Simulation summary

According to r²SCAN, RaOs₂O₆ (P4/m, No. 83) has a unit cell volume (Z = 5) of 589.0 Å³ and a volume per atom of 13.09 Å³. According to r²SCAN, NaLuTe2 (R-3m) has a unit cell volume (hexagonal axes, 12 atoms) of 367.8 Å³. At the PET-OMat-S (machine-learned potential) level, Fe₂CoPd (C2/m, No. 12) shows a unit cell volume (8 atoms) of 101.3 Å³. According to r²SCAN, CaIr4Ga4 (I4/mmm) has a unit cell volume (18 atoms) of 294.3 Å³ and a volume per atom of 16.35 Å³. At the r²SCAN level, ScZr₂Pd (Cmcm, No. 63) shows a unit cell volume of 337.4 Å³ and a number of atoms in the cell of 16. According to r2SCAN+rVV10, CsLi2BS3 (Pnma) has a unit cell volume (Z = 4) of 631.4 Å³. According to PBE0, α-SrSiO₃ has a unit cell volume of 897.0 Å³ and a number of atoms in the cell of 60. According to r²SCAN, Y2Pt (Pnma) has a unit cell volume of 302.2 Å³ and a number of formula units Z of 4. At the SevenNet-0 (machine-learned potential) level, Sr₃Ca₃Pt₃Ag₂Au (C2, No. 5) shows a unit cell volume (24 atoms) of 643.5 Å³. At the r2SCAN+D3 level, K₃Ta₂AsSe₁₁ (Cc, No. 9) shows a unit cell volume (68 atoms) of 1873 Å³. According to LDA, Cs₂Te₃ (Cmc2₁, No. 36) has a unit cell volume of 800.7 Å³ and a number of formula units Z of 4. According to EAM (force field), Co₃Pd₂ (P4/mmm, No. 123) has a unit cell volume of 127.9 Å³, a number of atoms in the cell of 10 and a volume per atom of 12.79 Å³. According to r²SCAN, Mg₈SeSTe₆ (Pm, No. 6) has a unit cell volume of 499.1 Å³, a number of formula units Z of 1 and a volume per atom of 31.20 Å³. According to r²SCAN, Ti₃Nb₂Al (Cmmm, No. 65) has a unit cell volume of 206.0 Å³, a number of atoms in the cell of 12 and a volume per atom of 17.17 Å³. According to r²SCAN, TiPO₄ (Cmcm, No. 63) has a unit cell volume of 257.0 Å³ and a number of atoms in the cell of 24. According to r²SCAN, Al₄TiO₈ (C2/m, No. 12) has a unit cell volume (26 atoms) of 264.4 Å³. At the HSE06 level, Hf₈Ru₃Au (P4/mmm, No. 123) shows a unit cell volume (12 atoms) of 228.9 Å³. According to HSEsol, Pt₂Fe₇ (P3̄1m, No. 162) (remark: doubtful: the cells may be in different spin or electronic states, so their differences needn't come from the stated change) has a unit cell volume of 117.1 Å³ and a number of formula units Z of 1. At the SevenNet-l3i5 (machine-learned potential) level, LiAlMn₄Se₈ (F4̄3m, No. 216) (remark: not the ground state) shows a unit cell volume (Z = 4) of 1223 Å³. According to r²SCAN, HfZrZn (P6₃/mmc, No. 194) has a unit cell volume of 117.5 Å³, a number of formula units Z of 2 and a volume per atom of 19.58 Å³. According to r²SCAN, BaAgIn (C2/m, No. 12) has a unit cell volume of 366.2 Å³ and a number of formula units Z of 4. At the r²SCAN level, Er2SbSe (R-3m) shows a unit cell volume (hexagonal axes) of 334.9 Å³, a number of formula units Z of 3 and a volume per atom of 27.91 Å³. According to r²SCAN, Rb2TiSi3O9 (P63/m) has a unit cell volume (Z = 2) of 412.5 Å³ and a volume per atom of 13.75 Å³. At the SevenNet-0+D3(BJ) (machine-learned potential) level, BaLa₂ZrO₆ (P2₁/c, No. 14) shows a unit cell volume (Z = 2) of 341.0 Å³ and a volume per atom of 17.05 Å³. At the PET-OMat-S (machine-learned potential) level, Ag₆GeMoS₈ (Pm, No. 6) shows a unit cell volume of 372.1 Å³, a number of formula units Z of 1 and a volume per atom of 23.26 Å³. At the r²SCAN level, Ca₂CdZnZr₂Ti₂O₁₂ (P4₂, No. 77) shows a unit cell volume of 465.6 Å³, a number of formula units Z of 2 and a volume per atom of 11.64 Å³. According to r²SCAN, Ti₃TaAl₂ (P3̄m1, No. 164) has a unit cell volume (Z = 1) of 98.88 Å³. According to PET-OMat-S (machine-learned potential), LiZn₃Sc₈Ni₄ (I4/mmm, No. 139) has a unit cell volume (Z = 2) of 557.8 Å³ and a volume per atom of 17.43 Å³. At the PBE+D3 level, In₂SeS (P6̄m2, No. 187) shows a unit cell volume (8 atoms) of 230.1 Å³. According to LDA, CaSnCl4 (C2/m) has a unit cell volume (12 atoms) of 315.3 Å³ and a volume per atom of 26.27 Å³. At the PBEsol level, BaAg₂GeS₃Se (P2₁, No. 4) shows a unit cell volume of 380.9 Å³ and a number of atoms in the cell of 16. At the PBE level, Y3Sc4N7 (Cm) shows a unit cell volume of 361.6 Å³ and a number of formula units Z of 2.